| Formula | Symmetry | Case | Functional | Result |
|---|---|---|---|---|
| strontium pyrovanadate (Sr2V2O7) | P-1 | (1 0 0) surface, terminated by O over O and O | r2SCAN meta-GGA | γ_surf 0.43 J m⁻² |
| orthorhombic yttrium molybdate | Pbcn | - | r2SCAN meta-GGA | elastic stiffness C11 37.8 GPa; elastic stiffness C12 9.9 GPa; elastic stiffness C13 9.3 GPa; elastic stiffness C22 72.5 GPa; elastic stiffness C23 44.2 GPa; elastic stiffness C33 72.9 GPa |
| MgBeSnPbP4 | Aem2 | - | DFT (PBEsol) | ΔEf -0.11 eV per atom |
| GaW4S8 | F-43m | - | r2SCAN meta-GGA | N_4s(EF) of Ga in states/(eV·Ga atom) 0.010; N_4p(EF) of Ga in states/(eV·Ga atom) 0.061; N_5d(EF) of W in states/(eV·W atom) 1.61; N_3p(EF) of S in states/(eV·S atom) 0.15 |